BEEF-vdW predicts that monoclinic BaAu2Sn2 (P21/m) has a unit cell volume (10 atoms) of 279.9 Å³ and a volume per atom of 27.99 Å³.
r²SCANh gives Be7Cd8SnSi16As32 (I-4) a unit cell volume of 2788 Å³ and a number of atoms in the cell of 128.
PBE predicts that monoclinic LiBiZrTiO6 (Cm) has a unit cell volume (Z = 2) of 302.0 Å³.
PBE gives UAu2Zn2 (I4/mmm) a unit cell volume (Z = 2) of 201.5 Å³.
r2SCAN predicts that RuGe (Pnma) has a unit cell volume (8 atoms) of 117.8 Å³.
MACE-MPA-0 (machine-learned potential) gives In2AlAsSb2 (P3m1) a unit cell volume of 189.4 Å³ and a number of atoms in the cell of 6.
r²SCAN+rVV10 predicts that RhMo2Te4 (P1) has a unit cell volume (Z = 4) of 702.8 Å³.
WC gives monoclinic CsAsF4 (C2) a unit cell volume of 248.5 Å³, a number of atoms in the cell of 12 and a volume per atom of 20.71 Å³.